Simulation summary

FeSi2 (Fmmm) by DFT (PBEsol) => total spin moment 0.00 μB/formula unit
Fe5CoPd2Ni2 (P4/mmm) by HSE06 hybrid DFT (remark: doubtful: it relaxed to a cell whose proportions differ from the given one's by over 8%; another spin order may be lower) => total spin moment 20.72 μB/formula unit
hexagonal Ba₂Pt₃Ge₃ (P6₃/mcm) by r²SCAN+rVV10 => total spin moment 0.00 μB/formula unit
orthorhombic MgCdSi₂Se₆ (C222) by r2SCAN meta-GGA => total spin moment 0.00 μB/formula unit
K2VO3 (Cmcm) by r²SCAN+U+rVV10 (remark: the magnetic order is undecided) => total spin moment 1.00 μB/formula unit
cubic GdNi₄In (F4̄3m) by r²SCAN-L => total spin moment 7.02 μB/formula unit
orthorhombic MnPd₄Cu₃Ni (Fmm2) by HSE06 hybrid DFT (remark: another spin order may be lower) => total spin moment 5.63 μB/formula unit
monoclinic PbCr₂I₆ (C2/m) by PBEsol+SOC (remark: another spin order may be lower) => total spin moment 8.00 μB/formula unit
hexagonal LiC₆ (P6/mmm) by r2SCAN meta-GGA => total spin moment 0.00 μB/formula unit
hexagonal CeYIr₆B₄ (P6/mmm) by DFT (PBE) => total spin moment 0.18 μB/formula unit
Rb3Mg2USe6 (C2/m) by r²SCAN+rVV10 => total spin moment 0.00 μB/formula unit
monoclinic CrCo₃Ni (Cm) by HSE12s (remark: doubtful: it relaxed to a cell whose proportions differ from the given one's by over 8%; another spin order may be lower) => total spin moment 11.83 μB/formula unit
RuBe2Si (I4/mmm) by r2SCAN meta-GGA => total spin moment 0.00 μB/formula unit
orthorhombic FeVO₄ (Cmmm) by LAK (remark: other calculations of this phase find no net moment) => total spin moment 2.08 μB/formula unit
tetragonal Cu₃FeSb₂ (P4mm) by DFT (PBE) (remark: another spin order may be lower) => total spin moment 2.74 μB/formula unit
tetragonal MgZn₃S₄ (I4̄2m) by HSE06 hybrid DFT => total spin moment 0.00 μB/formula unit
hexagonal Mg₂W₃O₈ (P6₃mc) by r2SCAN meta-GGA => total spin moment 0.00 μB/formula unit
rhombohedral AgI (R3m) by r²SCAN+D4 => total spin moment 0.00 μB/formula unit
orthorhombic SiNCl (Pca2₁) by r2SCAN meta-GGA => total spin moment 0.00 μB/formula unit
tetragonal WSiO₅ (P4/n) by r2SCAN meta-GGA => total spin moment 0.00 μB/formula unit
YUO4 (I41/amd) by DFT (PBEsol) => total spin moment 1.00 μB/formula unit
MgAgAu (P-3m1) by r2SCAN meta-GGA => total spin moment 0.00 μB/formula unit
orthorhombic CaIn₂O₄ (Cmcm) by r2SCAN meta-GGA => total spin moment 0.00 μB/formula unit
orthorhombic Zr₃GaO (Cmcm) by r2SCAN meta-GGA => total spin moment 0.00 μB/formula unit
tetragonal Mg₄ZnO₅ (I4/m) by r2SCAN meta-GGA => total spin moment 0.00 μB/formula unit
hexagonal MoReTe₄ (P6̄m2) by DFT (PBEsol) => total spin moment 0.41 μB/formula unit
CrTeSe4 (P2/m) by rev-vdW-DF2 => total spin moment 2.16 μB/formula unit
orthorhombic Ba₂Y₂S₅ (Pmc2₁) by r2SCAN meta-GGA => total spin moment 0.00 μB/formula unit
cubic CaPd₃O₄ (Pm3̄n) by r2SCAN meta-GGA => total spin moment 0.00 μB/formula unit
CaPtSiO5 (P-1) by r2SCAN meta-GGA => total spin moment 0.00 μB/formula unit
CaMnSi3O8 (Pc) by PBE+U (remark: another spin order may be lower) => total spin moment 5.00 μB/formula unit
cubic HfFe₄Pd (F4̄3m) by r2SCAN meta-GGA => total spin moment 9.61 μB/formula unit